Computed values

Crystal  Symmetry  Method  Remark  Result
InCuRb<sub>2</sub>I<sub>6</sub>  I4, tetragonal  r²SCAN+rVV10  -  total spin moment 0.00 μB per formula unit
VCu<sub>2</sub>BiO<sub>6</sub>  P-1, triclinic  r²SCAN+U  -  magnetic moment 0.00 μB/formula unit
AcH<sub>3</sub>  Fm-3m, cubic  r²SCAN  -  magnetic moment 0.00 μB per formula unit
MgCo<sub>3</sub>P<sub>4</sub>O<sub>14</sub>  P2<sub>1</sub>/c, monoclinic  r²SCAN+U  -  magnetic moment 0.00 μB per formula unit
W2OsRh3  Pmn21  r²SCAN  -  magnetic moment per formula unit 0.00 μB
LaUCd2Sb2O2  P4mm  r²SCAN  -  net magnetic moment per formula unit 3.00 μB
EuLiCl<sub>3</sub>  Cmcm, orthorhombic  r²SCAN+rVV10  the magnetic order is undecided  net magnetic moment 7.0 μB/formula unit
SrMnO3  Pnma  r²SCAN  -  magnetic moment per formula unit 0.00 μB
Na4UMo4O16  I41/a  r²SCAN+U  -  net moment per formula unit 2.0 μB
L12 Ir<sub>3</sub>Ta  Pm-3m, cubic  PBE  -  net moment 0.00 μB per formula unit
SnNaP  P6<sub>3</sub>mc, hexagonal  r²SCAN+rVV10  -  net moment per formula unit 0.00 μB
Ag<sub>3</sub>Cr  I4/mmm, tetragonal  PBEsol  -  net moment 0.00 μB/formula unit
Ta4Mo3Fe  Pmmm  r²SCAN  -  net magnetic moment 0.00 μB/formula unit
NiGd<sub>3</sub>Si<sub>2</sub>  Pnma, orthorhombic  r²SCAN  -  net magnetic moment 22.30 μB/formula unit
Ni<sub>6</sub>MnV  P4/mmm, tetragonal  r²SCAN+rVV10  -  net magnetic moment 4.94 μB per formula unit
CrAsS4  C2/m  r²SCAN+rVV10  other calculations of this phase find no net moment  net magnetic moment per formula unit 2.63 μB